DFT results

Calculations on AsBiLaY in R3m with r²SCAN+rVV10 yield a states at the Fermi level per eV per atom of its element (La 5d) of 0.13, a states at the Fermi level per eV per atom of its element (La 4f) of 0.028, a states at the Fermi level per eV per atom of its element (Y 4d) of 0.11, a states at the Fermi level per eV per atom of its element (Bi 6s) of 0.00, a states at the Fermi level per eV per atom of its element (Bi 6p) of 0.12 and a states at the Fermi level per eV per atom of its element (As 4s) of 0.00. With DFT-r2SCAN, we obtain for Si3Sr3Zn2 in Cmcm a states at the Fermi level per eV per atom of its element (Sr 4d) of 0.75, a states at the Fermi level per eV per atom of its element (Zn 3d) of 0.008 and a states at the Fermi level per eV per atom of its element (Si 3p) of 0.27. Calculations on AsPScZr in P4/mmm with DFT-r2SCAN yield a states at the Fermi level per eV per atom of its element (Sc 3d) of 0.42, a states at the Fermi level per eV per atom of its element (Zr 4d) of 0.67, a states at the Fermi level per eV per atom of its element (As 4s) of 0.004, a states at the Fermi level per eV per atom of its element (As 4p) of 0.086 and a states at the Fermi level per eV per atom of its element (P 3p) of 0.11. Calculations on Al4ErMo2 in I4/mmm with DFT-r2SCAN yield a states at the Fermi level per eV per atom of its element (Er 5d) of 0.38, a states at the Fermi level per eV per atom of its element (Mo 4d) of 0.99 and a states at the Fermi level per eV per atom of its element (Al 3p) of 0.11. Calculations on YRh6Si4 in P-6m2 with DFT-r2SCAN yield a states at the Fermi level per eV per atom of its element (Y 4d) of 0.35, a states at the Fermi level per eV per atom of its element (Rh 4d) of 0.37 and a states at the Fermi level per eV per atom of its element (Si 3p) of 0.15. With r²SCAN+rVV10, we obtain for AsSb3Te4Y8 in R-3m a states at the Fermi level per eV per atom of its element (Y 4d) of 0.68, a states at the Fermi level per eV per atom of its element (Sb 5s) of 0.004, a states at the Fermi level per eV per atom of its element (Sb 5p) of 0.084, a states at the Fermi level per eV per atom of its element (As 4s) of 0.006, a states at the Fermi level per eV per atom of its element (As 4p) of 0.058 and a states at the Fermi level per eV per atom of its element (Te 5s) of 0.004. Calculations on PSb2TeY4 in P2/m with r²SCAN+rVV10 yield a states at the Fermi level per eV per atom of its element (Y 4d) of 0.37, a states at the Fermi level per eV per atom of its element (Sb 5s) of 0.002, a states at the Fermi level per eV per atom of its element (Sb 5p) of 0.081, a states at the Fermi level per eV per atom of its element (P 3p) of 0.055, a states at the Fermi level per eV per atom of its element (Te 5s) of 0.003 and a states at the Fermi level per eV per atom of its element (Te 5p) of 0.055. Calculations on La2RhGa4Sn2 in I4/mmm with DFT-r2SCAN yield a states at the Fermi level per eV per atom of its element (Sn 5p) of 0.23. With DFT-r2SCAN, we obtain for PdRh4Ru2 in R-3m a states at the Fermi level per eV per atom of its element (Ru 4d) of 1.05, a states at the Fermi level per eV per atom of its element (Rh 4d) of 0.92 and a states at the Fermi level per eV per atom of its element (Pd 4d) of 0.74. With DFT-r2SCAN, we obtain for Gd5In3O in I4/mcm a states at the Fermi level per eV per atom of its element (Gd 5d) of 0.68, a states at the Fermi level per eV per atom of its element (Gd 4f) of 0.024, a states at the Fermi level per eV per atom of its element (In 5s) of 0.018, a states at the Fermi level per eV per atom of its element (In 5p) of 0.52 and a states at the Fermi level per eV per atom of its element (O 2p) of 0.020. With DFT-r2SCAN, we obtain for Ag2Al4Sr3 in C2/m a states at the Fermi level per eV per atom of its element (Sr 4d) of 0.45, a states at the Fermi level per eV per atom of its element (Ag 4d) of 0.076 and a states at the Fermi level per eV per atom of its element (Al 3p) of 0.62. Calculations on Cu9In2La3 in Immm with DFT-r2SCAN yield a states at the Fermi level per eV per atom of its element (La 5d) of 0.95, a states at the Fermi level per eV per atom of its element (La 4f) of 0.11, a states at the Fermi level per eV per atom of its element (Cu 3d) of 0.095, a states at the Fermi level per eV per atom of its element (In 5s) of 0.051 and a states at the Fermi level per eV per atom of its element (In 5p) of 0.72. Calculations on Chevrel-phase Mo3Se4 with DFT-r2SCAN yield a states at the Fermi level per eV per atom of its element (Mo 4d) of 0.75 and a states at the Fermi level per eV per atom of its element (Se 4p) of 0.28. With DFT-r2SCAN, we obtain for Pt2Ti in Cmcm a states at the Fermi level per eV per atom of its element (Ti 3d) of 1.12 and a states at the Fermi level per eV per atom of its element (Pt 5d) of 0.40. With DFT-r2SCAN, we obtain for Ge3Hf3Ti2 in P63/mcm a states at the Fermi level per eV per atom of its element (Hf 5d) of 0.43, a states at the Fermi level per eV per atom of its element (Ti 3d) of 0.88, a states at the Fermi level per eV per atom of its element (Ge 4s) of 0.004 and a states at the Fermi level per eV per atom of its element (Ge 4p) of 0.058. Calculations on Rh5PdAl6 in Immm with DFT-r2SCAN yield a states at the Fermi level per eV per atom of its element (Rh 4d) of 0.60, a states at the Fermi level per eV per atom of its element (Pd 4d) of 0.46 and a states at the Fermi level per eV per atom of its element (Al 3p) of 0.26. Calculations on ScFeRuSi2 in I-4m2 with DFT-r2SCAN yield a states at the Fermi level per eV per atom of its element (Sc 3d) of 0.54, a states at the Fermi level per eV per atom of its element (Fe 3d) of 1.10, a states at the Fermi level per eV per atom of its element (Ru 4d) of 0.59 and a states at the Fermi level per eV per atom of its element (Si 3p) of 0.12. Calculations on Cu3Ga4MgY2 in P-4m2 with DFT-r2SCAN yield a states at the Fermi level per eV per atom of its element (Y 4d) of 0.79, a states at the Fermi level per eV per atom of its element (Cu 3d) of 0.12, a states at the Fermi level per eV per atom of its element (Ga 4s) of 0.030 and a states at the Fermi level per eV per atom of its element (Ga 4p) of 0.51. With DFT-r2SCAN, we obtain for Pt6CuGa in Fm-3m a states at the Fermi level per eV per atom of its element (Pt 5d) of 0.93, a states at the Fermi level per eV per atom of its element (Cu 3d) of 0.57, a states at the Fermi level per eV per atom of its element (Ga 4s) of 0.47 and a states at the Fermi level per eV per atom of its element (Ga 4p) of 0.10. Calculations on Ti3Cr2Ga6 in Pmmn with DFT-r2SCAN yield a states at the Fermi level per eV per atom of its element (Ti 3d) of 1.32, a states at the Fermi level per eV per atom of its element (Cr 3d) of 0.92, a states at the Fermi level per eV per atom of its element (Ga 4s) of 0.027 and a states at the Fermi level per eV per atom of its element (Ga 4p) of 0.19. Calculations on EuIrSn2 in Cmcm with DFT-r2SCAN yield a states at the Fermi level per eV per atom of its element (Eu 5d) of 0.33, a states at the Fermi level per eV per atom of its element (Eu 4f) of 0.83, a states at the Fermi level per eV per atom of its element (Ir 5d) of 0.37, a states at the Fermi level per eV per atom of its element (Sn 5s) of 0.040 and a states at the Fermi level per eV per atom of its element (Sn 5p) of 0.23. Calculations on CCo2FeZn in C2/m with DFT-r2SCAN yield a states at the Fermi level per eV per atom of its element (Fe 3d) of 0.49, a states at the Fermi level per eV per atom of its element (Co 3d) of 0.45, a states at the Fermi level per eV per atom of its element (Zn 3d) of 0.008 and a states at the Fermi level per eV per atom of its element (C 2p) of 0.066. With DFT-r2SCAN, we obtain for FeHf3 in Immm a states at the Fermi level per eV per atom of its element (Hf 5d) of 0.62 and a states at the Fermi level per eV per atom of its element (Fe 3d) of 0.42. Calculations on Co3Ga2Nb2 in R3m with DFT-r2SCAN yield a states at the Fermi level per eV per atom of its element (Nb 4d) of 0.27, a states at the Fermi level per eV per atom of its element (Co 3d) of 0.27, a states at the Fermi level per eV per atom of its element (Ga 4s) of 0.003 and a states at the Fermi level per eV per atom of its element (Ga 4p) of 0.11.